First-principles data

* Ag2 Li1 Pd2 (space group R-3m): r²SCAN total magnetic moment 0.00 μB/formula unit
* Cr1 Pt5 (space group Cmmm): HISS (remark: other calculations of this phase find no net moment) total magnetic moment 5.17 μB/formula unit
* Am1 Cr2 La1 O6 (space group Pmc21): r2SCAN+U total magnetic moment 6.0 μB/formula unit
* CrMnP2S6 (space group C2): LDA (remark: another spin order may be lower) total magnetic moment 7.00 μB/formula unit
* Cu1 Na1 O4 Pt1 (space group Imma): r²SCAN total magnetic moment 0.00 μB/formula unit
* Co9 Mo1 (space group P-6m2): r²SCAN (remark: another spin order may be lower) total magnetic moment 15.63 μB/formula unit
* Ce2 Cs3 S6 Y1 (space group C2/m): r2SCAN+rVV10 total magnetic moment 2.00 μB/formula unit
* O1 Pt1 Ti3 (space group Pm-3m): GGA-PBEsol (remark: doubtful; another spin order may be lower) total magnetic moment 0.68 μB/formula unit
* Ti3Zn2In (space group Cmmm): LDA total magnetic moment 0.00 μB/formula unit
* KNb(CN)4 (space group P422): GGA-PBEsol total magnetic moment 0.00 μB/formula unit
* V2MoS5Te (space group P3m1): HSE06+D3(BJ) (remark: another spin order may be lower) total magnetic moment 2.16 μB/formula unit
* half-Heusler ScPdSb (space group F-43m): r²SCAN total magnetic moment 0.00 μB/formula unit
* C1 Gd3 Sc1 (space group Pm-3m): PBEsol+SOC (remark: another spin order may be lower) total magnetic moment 22.86 μB/formula unit
* MoFeRhNi (space group I-4m2): r²SCAN total magnetic moment 2.58 μB/formula unit
* Ni3 Zn1 (space group P4/mmm): HSE (remark: another spin order may be lower) total magnetic moment 1.79 μB/formula unit
* GaAlN2 (space group Pmc21): r2SCANh total magnetic moment 0.00 μB/formula unit